Calculated properties

HSE06 + spin-orbit coupling predicts that hole transport in Ga2O7Ti2 (P2_1/c, #14) has a 900 K Seebeck coefficient when doped to 1e+18 carriers per cubic centimeter of 750 uV/K, a 900 K Seebeck coefficient when doped to 1e+19 carriers per cubic centimeter of 552 uV/K, a 900 K Seebeck coefficient when doped to 1e+20 carriers per cubic centimeter of 355 uV/K and a 900 K Seebeck coefficient when doped to 1e+21 carriers per cubic centimeter of 169 uV/K. r2SCAN meta-GGA gives La3Sc3As2S (Cm) a theoretical density of 5.234 g cm⁻³, an average nearest-neighbor distance of 2.792 Å, a unit-cell edge length b of 3.998 Å, a lattice angle β of the conventional cell of 94.58 °, an average distance from Sc to its 2 nearest neighbors of 2.694 Å and an average distance from La to its 2 nearest neighbors of 3.053 Å. r2SCAN+rVV10 predicts that Sr3InAs3 (Pnma) has a net magnetic moment μ of 0.00 μB per atom. DFT (PBEsol) gives Cd2S2Se3Zn3 (R3m, #160) an incompressibility of 62 GPa. r2SCAN+U+rVV10 predicts that Mn2O6Pd (P-31m, #162) has a Néel transition temperature of 54 K, a magnetic transition temperature (MFA) of 78 K, a Weiss constant θ of -42 K, a spin-wave bandwidth of 15 meV, a fastest spin-wave speed of 5.7 km s⁻¹ and a smallest spin wave velocity of 1.2 km s⁻¹. r2SCAN + spin-orbit coupling predicts that AlS7VY3 (P6_3, #173) has a magneto-crystalline anisotropy energy density K_MCA of -0.021 MJ/m³ and an E_MAE of -0.033 meV per magnetic atom. r2SCAN meta-GGA predicts that Pd5Sr (P6/mmm, #191) has a calculated electronic band gap of 0.00 eV. r2SCAN meta-GGA gives Cl3FrYb (Pm-3m, #221) a r2SCAN band gap without spin-orbit coupling of 0.90 eV.